Calculations on Sr2PtAuZn12 [I4/mmm] with DFT (r2SCAN) yield a volume of the unit cell (Z = 2) of 613.4 Å³. With PBE+D3(BJ), we obtain for ReSTe [P-6m2] a volume of the unit cell (Z = 2) of 120.9 Å³. With DFT (r2SCAN), we obtain for hcp Al [P63/mmc] a volume of the unit cell of 32.05 Å³ and a number of atoms in the cell of 2. With rev-vdW-DF2, we obtain for Mo₂IrSi₃ [P4/mmm] a volume of the unit cell of 82.24 Å³, a number of atoms in the cell of 6 and a volume per atom of 13.71 Å³. Calculations on Ni₅PtZn₂ [Cmmm] with DFT (r2SCAN) yield a volume of the unit cell of 187.8 Å³ and a number of formula units Z of 2. With DFT (PBEsol), we obtain for Cs₂PbCdBr₆ [P4/mmm] a volume of the unit cell (Z = 1) of 368.3 Å³. With DFT (r2SCAN), we obtain for Li₂MgTl [F4̄3m] a volume of the unit cell (Z = 4) of 313.4 Å³ and a volume per atom of 19.59 Å³. Calculations on SiGeC₂ [P6̄m2] with GFN1-xTB (tight binding) (remark: doubtful: it relaxed to a cell whose proportions differ from the given one's by over 8%) yield a volume of the unit cell of 72.99 Å³ and a number of formula units Z of 1. With DFT (r2SCAN), we obtain for CdSnO₃ (cadmium metastannate) [Pnma] a volume of the unit cell of 244.2 Å³ and a number of atoms in the cell of 20. Calculations on C₁₆H₁₅ [P1̄] with r²SCAN+D4 (remark: doubtful: the cell isn't fully relaxed) yield a volume of the unit cell of 542.0 Å³ and a number of atoms in the cell of 62. With r²SCAN+U, we obtain for Li₂CrO₂F [P3̄m1] a volume of the unit cell of 51.12 Å³ and a number of atoms in the cell of 6. Calculations on Th₂InH₄ [I4/mcm] with MACE-MPA-0 (machine-learned potential) yield a volume of the unit cell of 397.2 Å³, a number of atoms in the cell of 28 and a volume per atom of 14.19 Å³.